Compound & Symmetry & Method & Result \\
\hline
tetragonal Zr3Si & I-4, #82 & revTPSS & conventional cell volume (Z = 8) 648.0 Å³ \\
rhombohedral MgTe & R3m, #160 & GGA-PBEsol & unit cell volume (hexagonal axes) 601.4 Å³; number of atoms in the cell 18; volume per atom 33.41 Å³ \\
cubic Y4C3 & I-43d, #220 & HSE & cell volume V (Z = 4) 486.6 Å³ \\
tetragonal Mg3HgO4 & P4/nmm, #129 & HSE & unit cell volume 176.2 Å³; number of formula units Z 2; volume per atom 11.02 Å³ \\
trigonal ZrSnS3Se & P3m1, #156 & PBE+D3(BJ) & unit cell volume 137.7 Å³; number of atoms in the cell 6 \\
cubic Mn4N3 & Pm-3m, #221 & r²SCAN & unit cell volume 70.91 Å³; number of atoms in the cell 7 \\
Hg6ZnCd5Se4Te8 & Fmm2 & SOGGA11 & unit cell volume (Z = 4) 3423 Å³ \\
MnFeNi4 & C2/m & r²SCAN & conventional cell volume (Z = 2) 134.9 Å³; volume per atom 11.24 Å³ \\